rutile GeO2 (P42/mnm) | PBEsol | volume of the conventional unit cell: 56.64 Å³ | number of formula units Z: 2
PbTiO2 (#119) | r2SCAN+U+rVV10 | volume of the conventional unit cell (Z = 2): 147.7 Å³ | volume per atom: 18.46 Å³
SiGe (P63/mmc) | GFN1-xTB (tight binding) | volume of the conventional unit cell: 74.33 Å³ | number of atoms in the cell: 4
Ti3Mo2 (R-3m) | MACE-MPA-0 (machine-learned potential) | volume of the conventional unit cell (hexagonal axes): 242.7 Å³ | number of formula units Z: 3
cesium tetrachloromercurate (#62) | r2SCAN+rVV10 | volume of the conventional unit cell (28 atoms): 963.5 Å³
LaAuGa (#187) | r²SCAN | volume of the conventional unit cell (6 atoms): 141.7 Å³
Cd2BiSbAs2O10 (P1) | MACE-MPA-0 (machine-learned potential) | volume of the conventional unit cell (16 atoms): 245.7 Å³
ZrAg (R-3m) | LDA | volume of the conventional unit cell (hexagonal axes, 6 atoms): 112.2 Å³ | volume per atom: 18.71 Å³